First-principles data

La₆SnBi (space group P4/mmm, no. 123) by r2SCAN-L → density of states within about 0.4 eV of the Fermi level 1.266 states/eV per atom
ordered CaRhSi₀.₅Ge₀.₅N (space group P2₁/m, no. 11), 2 + 2 superlattice by LDA → density of states within about 0.4 eV of the Fermi level 0.207 states/eV per atom
Sr5Ga2Bi (space group I4/mcm), Sn substituting for Ga (site 2 of 2), 25% Sn by HSE → density of states within about 0.4 eV of the Fermi level 0.577 states/eV per atom
D019 WCo₃ (space group P6₃/mmc, no. 194), Nb_W, 1 in 6 by r2SCAN+rVV10 → density of states within about 0.4 eV of the Fermi level 0.586 states/eV per atom, spin polarisation near the Fermi level -3.87 %, net spin moment of the cell 8.345 μB, largest spin moment on one atom 0.651 μB
PtNiAl₃ (space group P3m1, no. 156) by r²SCAN → density of states within about 0.4 eV of the Fermi level 0.214 states/eV per atom
SrCa3Zn8 (space group P3m1), neutral H interstitial, 36-atom cell by r2SCAN+SOC → density of states within about 0.4 eV of the Fermi level 0.413 states/eV per atom
Co₄NiPtGa₆ (space group I4/mmm, no. 139) by AM05 → density of states within about 0.4 eV of the Fermi level 0.444 states/eV per atom
MnCu₂ (space group Cmcm, no. 63) by AM05 → density of states within about 0.4 eV of the Fermi level 0.395 states/eV per atom, spin polarisation near the Fermi level -10.56 %, largest spin moment on one atom 3.520 μB
LaBiRu₂O₆ (space group Imm2, no. 44) by r2SCAN+D3(BJ) → density of states within about 0.4 eV of the Fermi level 0.467 states/eV per atom, spin polarisation near the Fermi level -76.50 %, largest spin moment on one atom 0.673 μB
Nb₄ZnAlC₂ (space group P6̄m2, no. 187) by TM → density of states within about 0.4 eV of the Fermi level 0.441 states/eV per atom
TaNb₂WS₈ (space group R3m, no. 160), Se_S (site 5 of 8), 1 in 24 by HSE06+D3(BJ) (remark: doubtful: the cell isn't fully relaxed) → density of states within about 0.4 eV of the Fermi level 0.429 states/eV per atom
Ti4NiAgAl6 (space group Imm2) by r2SCAN+rVV10 → density of states within about 0.4 eV of the Fermi level 0.640 states/eV per atom